DFT results

C6H9KO8 in P21, No. 4 was studied in r2SCAN+rVV10, where its upper limit of the energy barrier to polarisation reversal equals 243 meV per atom, its upper bound on the polar well depth equals 243 meV per atom and its energy of the nonpolar reference structure relative to the polar phase equals 243 meV per atom.

KNd(CO3)2 in Pmn21, No. 31 was studied in r²SCAN (remark: 4f levels left out), where its upper limit of the energy barrier to polarisation reversal equals 366 meV per atom, its upper bound on the theoretical polarization switching field equals 240 MV/cm and its energy of the nonpolar reference structure relative to the polar phase equals 366 meV per atom.